Simulation summary

| Formula | Space group | Theory | Result |
|---|---|---|---|
| Al₅Co₄Mn | P4/mmm, No. 123 | MACE-MPA-0 (machine-learned potential) | conventional cell volume (10 atoms) 118.8 Å³; volume per atom 11.88 Å³ |
| Sc₃Se₈Tl₄U | R3̄m, No. 166 | r2SCAN+rVV10 | conventional cell volume (hexagonal axes, Z = 3) 1284 Å³; volume per atom 26.76 Å³ |